With r2SCAN, we obtain for tetragonal Pd₄Fe in I4/m a slope of ln(magnetic moment) vs. ln(volume) of 0.13 and an incompressibility K of 183 GPa.

Calculations on tetragonal TaCu₂Se₄ in P4̄2m with r²SCAN+rVV10 yield a slope of ln(magnetic moment) vs. ln(volume) of 4.18 and an incompressibility K of 20.8 GPa.

Calculations on hexagonal Sn₃GaSc₅ in P6₃/mcm with r2SCAN yield a slope of ln(magnetic moment) vs. ln(volume) of 3.10 and an incompressibility K of 76.9 GPa.

Calculations on hexagonal Co₁₂Nd₂P₇ in P6̄ with r2SCAN (remark: 4f moments left out) yield a slope of ln(magnetic moment) vs. ln(volume) of 1.02 and an incompressibility K of 190 GPa.

Calculations on YMn2BC in Cm with r2SCAN yield a slope of ln(magnetic moment) vs. ln(volume) of 2.10 and an incompressibility K of 136 GPa.

With r2SCAN, we obtain for orthorhombic Al₆Fe₆Ti in Immm a slope of ln(magnetic moment) vs. ln(volume) of 1.35 and an incompressibility K of 135 GPa.

With r2SCAN, we obtain for monoclinic Sc₁₂C₅O in C2/m a slope of ln(magnetic moment) vs. ln(volume) of 0.94 and an incompressibility K of 85.9 GPa.

With r2SCAN, we obtain for orthorhombic CrW in Imma a slope of ln(magnetic moment) vs. ln(volume) of 6.79 and an incompressibility K of 227 GPa.

Calculations on cubic Zr₃LaBa₄O₁₂ in Im3̄m with r2SCAN yield a slope of ln(magnetic moment) vs. ln(volume) of 0.44 and an incompressibility K of 129 GPa.

With r2SCAN, we obtain for monoclinic Ga₂MnMg₆ in Cm a slope of ln(magnetic moment) vs. ln(volume) of 0.55 and an incompressibility K of 47.3 GPa.

With r2SCAN, we obtain for EuCuO2 in R-3m a slope of ln(magnetic moment) vs. ln(volume) of 0.23 and an incompressibility K of 104 GPa.

With r2SCAN, we obtain for Sc3C in R-3m a slope of ln(magnetic moment) vs. ln(volume) of 1.04 and an incompressibility K of 71.2 GPa.

Calculations on monoclinic ZnCa₂Si₂ in C2/m with r2SCAN yield a slope of ln(magnetic moment) vs. ln(volume) of 1.25 and an incompressibility K of 53.9 GPa.

With r2SCAN, we obtain for MnPd5Al in P4/mmm a slope of ln(magnetic moment) vs. ln(volume) of 0.24 and an incompressibility K of 148 GPa.

With r2SCAN, we obtain for orthorhombic Al₂Pt₃Ni₃ in Pmmm a slope of ln(magnetic moment) vs. ln(volume) of 1.14 and an incompressibility K of 220 GPa.

Calculations on cubic Ir₆Ba₄O₁₉ in I23 with r2SCAN yield a slope of ln(magnetic moment) vs. ln(volume) of 1.65 and an incompressibility K of 122 GPa.